Computed values

crystal & symmetry & system & method & result \\
\hline
BiScCr2O6 & R3, No. 146 & - & r2SCAN+U and HSE06 & elastic constant C15 1.7 GPa \\
Mg2P2Se6 & C2/m, No. 12 & - & hybrid DFT (HSE06) & theoretical monolayer bandgap E_g 3.02 eV \\
antifluorite Rb2Se & Fm-3m, No. 225 & - & r2SCAN+rVV10 & electron effective mass 0.33 mₑ \\
MgNiGe2O6 & P21/c, No. 14 & - & r2SCAN+U shifted to the HSE06 gap & refractive index at 589 nm for light polarized nearly perpendicular to the ab plane 1.81; RI at 589 nm (along b) 1.83; principal refractive index at 589 nm (4° from a) 1.84 \\
RbFeCr2O8 & Pnma, No. 62 & - & r2SCAN+U & Rb 4p electron count per atom (filled states) 6.0; centre of gravity of the occupied Rb 4p states with respect to the top of the valence band -8.13 eV; Fe 3d electron count per atom (filled states) 5.6; centre of gravity of the occupied Fe 3d states with respect to the top of the valence band -5.54 eV; Cr 3d electron count per atom (filled states) 3.9; centre of gravity of the occupied Cr 3d states with respect to the top of the valence band -3.63 eV \\
Nb2Al3 & Cmcm & - & DFT (r2SCAN) & average DOS within approximately ±0.2 eV of the Fermi level 0.550 states/eV per atom \\
CsBa2Co2F11 & I-4m2, No. 119 & - & r2SCAN+U shifted to the HSE06 gap & n_o(589 nm) 1.56; n_c(589 nm) 1.55 \\
ScPd2ZnAl2 & P-3m1, No. 164 & - & DFT (r2SCAN) & Pd–Al nearest-neighbor distance 2.51 Å; Zn–Al nearest-neighbor distance 2.80 Å; Sc–Zn nearest-neighbor distance 2.92 Å \\
BaPd2S4 & P21/m, No. 11 & - & DFT (r2SCAN) & electron effective mass 0.84 mₑ \\
Hf4AsGeN2 & P-6m2, No. 187 & constrained to the Hf4AuGeN2 lattice & DFT-PBEsol & average DOS within approximately ±0.2 eV of the Fermi level 0.366 states/eV per atom \\
Sr2SiSe2S2 & P21/m, No. 11 & conduction-band electrons & r2SCAN+SOC & (PF/τ)_max (300 K) 5.4 ×10¹⁰ W/(m K² s); (PF/τ)_max (600 K) 18 ×10¹⁰ W/(m K² s); (PF/τ)_max (900 K) 35 ×10¹⁰ W/(m K² s) \\
SrGa4Sn2 & C2/c, No. 15 & - & DFT (r2SCAN) & plasma energy 4.35 eV; √⟨v_F²⟩ 8.53 ×10⁵ m/s; ρ_0 × λ 23.6 ×10⁻¹⁶ Ω m²; ħω_p,min 2.51 eV; plasma frequency along the direction where it is highest 5.12 eV; best-axis ρλ 17.7 ×10⁻¹⁶ Ω m² \\